1. CdGe2Br6 [C2/m]: LDA unit-cell volume 489.6 Å³, number of formula units Z 2
2. Mg2ZnS2Se [Cmc21]: HSE06 volume of the unit cell 549.6 Å³, number of atoms in the cell 24
3. K4NaAl5Te10 [I-4]: HSEsol volume of the conventional unit cell 2770 Å³, number of atoms in the cell 80
4. Sn2InSb [I-42d]: r²SCAN+rVV10 unit cell volume (16 atoms) 563.5 Å³
5. ReAlGe [I4mm]: r²SCAN+rVV10 volume of the unit cell 84.78 Å³, number of formula units Z 2
6. Hf5B2 [Cmmm]: r2SCAN volume of the unit cell 239.3 Å³, number of atoms in the cell 14, volume per atom 17.09 Å³
7. zinc-blende SiGe [F-43m]: Tersoff (force field) unit cell volume 170.2 Å³, number of formula units Z 4
8. NaAl3N6 [Pmn2_1]: r²SCAN+rVV10 volume of the unit cell (20 atoms) 223.0 Å³, volume per atom 11.15 Å³